Simulation summary

r²SCAN+rVV10 predicts that auric bromide in P21/c, No. 14 has a calculated lowest direct bandgap of 1.03 eV.
HSEsol predicts that LiBaInP2 in I-4m2 has a calculated lowest direct bandgap of 1.10 eV, a theoretical density of 4.74 g/cc and an energy above the lowest-energy combination of other phases of -34 meV/atom.
r²SCAN+rVV10 predicts that Na5LiBi2 in P4/mmm, No. 123 has a calculated lowest direct bandgap of 0.32 eV.
r2SCAN predicts that magnesium bromate in R-3, No. 148 has a calculated lowest direct bandgap of 4.78 eV.
HSE06 predicts that ScAlCO in R-3m has a calculated lowest direct bandgap of 2.45 eV and a theoretical density of 3.59 g/cc.
HSE06 gives LiNbO3-type zinc metagermanate in R3c, No. 161 a calculated lowest direct bandgap of 3.72 eV, a theoretical density of 6.53 g/cc and an energy above the lowest-energy combination of other phases of 110 meV/atom.
HSE06 predicts that SrGaAsO in R3m, No. 160 has a calculated lowest direct bandgap of 2.04 eV.
r2SCAN predicts that CaPoO3 in R-3, No. 148 has a calculated lowest direct bandgap of 3.05 eV.
r²SCAN+rVV10 predicts that CsZnAuCl4 in C2 has a calculated lowest direct bandgap of 4.16 eV.
HSE06 predicts that K4Ge(P2S6)2 in C2/c, No. 15 has a calculated lowest direct bandgap of 3.21 eV.
HSE06+D3 predicts that RbAuCO3 in Fmmm, No. 69 has a calculated lowest direct bandgap of 2.57 eV and a theoretical density of 5.82 g/cc.
HSE06 predicts that ErAgF4 in P4/mmm, No. 123 (remark: 4f levels left out) has a calculated lowest direct bandgap of 4.79 eV.